Simulation summary

F-43m InP(100) on Ima2 Sr2In2O5(100) was studied in r²SCAN+rVV10 with HSE06 band edges, where its valence band lineup (InP measured from Sr2In2O5) equals 0.16 eV and its conduction band lineup (InP measured from Sr2In2O5) equals -0.76 eV.
Within r²SCAN+rVV10 with HSE06 band edges, a cesium hydride (110) [Fm-3m]/lanthanum gallate (001) [Pnma] heterostructure is found to have a valence band lineup (CsH measured from LaGaO3) of 1.31 eV and a conduction band lineup (CsH measured from LaGaO3) of -0.97 eV.
a Ca4P2O (001) [I4/mmm]/sodium antimonide (0001) [P6_3/mmc] heterostructure was studied in r²SCAN+rVV10 with HSE06 band edges, where its valence band lineup (Ca4P2O measured from Na3Sb) equals -0.31 eV and its conduction band lineup (Ca4P2O measured from Na3Sb) equals 0.84 eV.
a Ca3BiN (110) [Pm-3m]/titanium cobalt antimonide (110) [F-43m] heterostructure was studied in r²SCAN+rVV10 with HSE06 band edges, where its valence band lineup (Ca3BiN measured from TiCoSb) equals 0.296 eV and its conduction band lineup (Ca3BiN measured from TiCoSb) equals -0.395 eV.
Within r²SCAN+rVV10 with HSE06 band edges, I-42d CdSnP2(110) on F-43m InSb(110) is found to have a valence band lineup (CdSnP2 measured from InSb) of -0.349 eV and a conduction band lineup (CdSnP2 measured from InSb) of 0.761 eV.
Within r²SCAN+rVV10 with HSE06 band edges, a potassium sulfide (110) [Fm-3m]/hafnium oxide (100) [P4_2/nmc] heterostructure is found to have a valence band lineup (K2S measured from HfO2) of 1.53 eV and a conduction band lineup (K2S measured from HfO2) of -1.42 eV.
Within r²SCAN+rVV10 with HSE06 band edges, a tin dioxide (101) [P4_2/mnm]/tungsten diselenide (0001) [P6_3/mmc] heterostructure is found to have a valence band lineup (SnO2 measured from WSe2) of -2.66 eV and a conduction band lineup (SnO2 measured from WSe2) of -1.22 eV.
an iridium triarsenide (110) [Im-3]/barium metasilicate (001) [P2_12_12_1] heterostructure was studied in r²SCAN+rVV10 with HSE06 band edges, where its valence band lineup (IrAs3 measured from BaSiO3) equals 3.69 eV and its conduction band lineup (IrAs3 measured from BaSiO3) equals -2.04 eV.
Within r²SCAN+rVV10 with dielectric-dependent hybrid r²SCAN band edges, a silver iodide (110) [F-43m]/InGaSb2 (100) [P-4m2] [zincblende (110)] heterostructure, fit 3 (remark: this method missed its lab check) is found to have a valence band lineup (AgI measured from InGaSb2) of -1.43 eV and a conduction band lineup (AgI measured from InGaSb2) of 1.48 eV.
Within r²SCAN+rVV10 with HSE06 band edges, P42/m PdS(101) on F-43m BeSe(110) is found to have a valence band lineup (PdS measured from BeSe) of 0.449 eV and a conduction band lineup (PdS measured from BeSe) of -2.01 eV.
Within r²SCAN+rVV10 with HSE06 band edges, a bismuth niobate (010) [Pnna]/magnesium niobate (100) [Pbcn] heterostructure is found to have a valence band lineup (BiNbO4 measured from MgNb2O6) of 0.869 eV and a conduction band lineup (BiNbO4 measured from MgNb2O6) of -0.172 eV.
Within r²SCAN+rVV10 with HSE06 band edges, Pm-3m BaSnO3(100) on P42/ncm AuBr(001) is found to have a valence band lineup (BaSnO3 measured from AuBr) of -0.357 eV and a conduction band lineup (BaSnO3 measured from AuBr) of -0.276 eV.
an yttrium indium oxide (10-10) [P6_3cm]/YNiBi (100) [F-43m] heterostructure was studied in r²SCAN+rVV10 with HSE06 band edges, where its valence band lineup (YInO3 measured from YNiBi) equals -3.55 eV and its conduction band lineup (YInO3 measured from YNiBi) equals -0.193 eV.
C2/c Ta2O5(100) on Fm-3m HfO2(110) was studied in r²SCAN+rVV10 with HSE06 band edges, where its valence band lineup (Ta2O5 measured from HfO2) equals -0.199 eV and its conduction band lineup (Ta2O5 measured from HfO2) equals -0.945 eV.
a RbSmO2 (0001) [R-3m]/titanium dioxide (100) [P4_2/mnm] heterostructure, fit 2 was studied in r²SCAN+rVV10 with HSE06 band edges (remark: 4f levels left out), where its valence band lineup (RbSmO2 measured from TiO2) equals 2.44 eV and its conduction band lineup (RbSmO2 measured from TiO2) equals 3.95 eV.
a copper aluminum ditelluride (110) [I-42d]/strontium metasilicate (100) [C2/c] heterostructure was studied in r²SCAN+rVV10 with HSE06 band edges, where its valence band lineup (CuAlTe2 measured from SrSiO3) equals 3.35 eV and its conduction band lineup (CuAlTe2 measured from SrSiO3) equals -1.00 eV.
Within r²SCAN+rVV10 with HSE06 band edges, P-42m AgIn5Se8(001) on I-42d AgGaS2(101) is found to have a valence band lineup (AgIn5Se8 measured from AgGaS2) of -0.258 eV and a conduction band lineup (AgIn5Se8 measured from AgGaS2) of -1.35 eV.
Within r²SCAN+rVV10 with HSE06 band edges, a CuBS2 (101) [I-42d]/scandium oxide (100) [Ia-3] heterostructure is found to have a valence band lineup (CuBS2 measured from Sc2O3) of 2.11 eV and a conduction band lineup (CuBS2 measured from Sc2O3) of -0.83 eV.
a barium iodide (100) [Pnma]/sodium fluoride (100) [Fm-3m] heterostructure was studied in r²SCAN+rVV10 with HSE06 band edges, where its valence band lineup (BaI2 measured from NaF) equals 1.77 eV and its conduction band lineup (BaI2 measured from NaF) equals -3.17 eV.
Within r²SCAN+rVV10 with HSE06 band edges, F-43m CdSe(110) on P42/mnm TiO2(110) is found to have a valence band lineup (CdSe measured from TiO2) of 2.35 eV and a conduction band lineup (CdSe measured from TiO2) of 0.368 eV.
Within r²SCAN+rVV10 with HSE06 band edges, a KPrO2 (10-14) [R-3m]/phosphorus pentoxide (100) [Pnma] heterostructure (remark: 4f levels left out) is found to have a valence band lineup (KPrO2 measured from P2O5) of 6.07 eV and a conduction band lineup (KPrO2 measured from P2O5) of 3.49 eV.
I4/mcm Ba3SiO5(112) on F-43m AlSb(110) was studied in r²SCAN+rVV10 with HSE06 band edges, where its valence band lineup (Ba3SiO5 measured from AlSb) equals -0.53 eV and its conduction band lineup (Ba3SiO5 measured from AlSb) equals 2.85 eV.
a KErS2 (0001) [R-3m]/silver thioarsenate (010) [Pmn2_1] heterostructure was studied in r²SCAN+rVV10 with HSE06 band edges (remark: 4f levels left out), where its valence band lineup (KErS2 measured from Ag3AsS4) equals 1.18 eV and its conduction band lineup (KErS2 measured from Ag3AsS4) equals 2.79 eV.
I-42d CdSiAs2(110) on P-4m2 InGaP2(112) [zincblende (110)], fit 3 was studied in r²SCAN+rVV10 (remark: not checked against measurements), where its valence band lineup (CdSiAs2 measured from InGaP2) equals 0.16 eV and its conduction band lineup (CdSiAs2 measured from InGaP2) equals -0.11 eV.
a tin dioxide (101) [P4_2/mnm]/germanium selenide (100) [Pnma] heterostructure was studied in r²SCAN+rVV10 with HSE06 band edges, where its valence band lineup (SnO2 measured from GeSe) equals -3.13 eV and its conduction band lineup (SnO2 measured from GeSe) equals -1.61 eV.
a magnesium germanium arsenide (110) [I-42d]/copper indium diselenide (110) [I-42d] heterostructure was studied in r²SCAN+rVV10 (remark: not checked against measurements), where its valence band lineup (MgGeAs2 measured from CuInSe2) equals -0.29 eV and its conduction band lineup (MgGeAs2 measured from CuInSe2) equals 0.91 eV.
a calcium selenide (100) [Fm-3m]/BaHfN2 (001) [P4/nmm] heterostructure was studied in r²SCAN+rVV10 with HSE06 band edges, where its valence band lineup (CaSe measured from BaHfN2) equals 0.0613 eV and its conduction band lineup (CaSe measured from BaHfN2) equals 0.766 eV.
Within r²SCAN+rVV10 with HSE06 band edges, R-3m MgCN2(01-12) on P63mc GaN(10-10) is found to have a valence band lineup (MgCN2 measured from GaN) of -0.608 eV and a conduction band lineup (MgCN2 measured from GaN) of 1.22 eV.
R-3m Ba3As2O8(0001) on Pnna SnWO4(010) was studied in r²SCAN+rVV10 with HSE06 band edges, where its valence band lineup (Ba3As2O8 measured from SnWO4) equals -1.39 eV and its conduction band lineup (Ba3As2O8 measured from SnWO4) equals 3.10 eV.
Within r²SCAN+rVV10 with HSE06 band edges, a gallium antimonide (100) [F-43m]/YNiSb (100) [F-43m] heterostructure, fit 3 is found to have a valence band lineup (GaSb measured from YNiSb) of 0.206 eV and a conduction band lineup (GaSb measured from YNiSb) of 0.419 eV.
Within r²SCAN+rVV10 with HSE06 band edges, a copper zinc silicon sulfide (010) [Pmn2_1]/niobium pentoxide (001) [C2/c] heterostructure is found to have a valence band lineup (Cu2ZnSiS4 measured from Nb2O5) of 3.00 eV and a conduction band lineup (Cu2ZnSiS4 measured from Nb2O5) of 1.59 eV.
R-3m NaLuS2(10-14) on F-43m GaAs(110) was studied in r²SCAN+rVV10 with HSE06 band edges, where its valence band lineup (NaLuS2 measured from GaAs) equals -1.43 eV and its conduction band lineup (NaLuS2 measured from GaAs) equals 0.511 eV.